{"formula": "CuGa3Ni2Sc3", "sg": "P-62m", "case": "without spin polarization", "xc": "r²SCAN", "density [g cm⁻³]": 6.23, "atomization energy per atom [eV atom⁻¹]": 4.38, "electronic DOS g(EF) [per eV per atom]": 0.45}
{"formula": "CaYPb", "sg": "I4/mmm", "xc": "PBE", "density [g cm⁻³]": 5.75, "atomization energy per atom [eV atom⁻¹]": 3.49, "electronic DOS g(EF) [per eV per atom]": 0.46}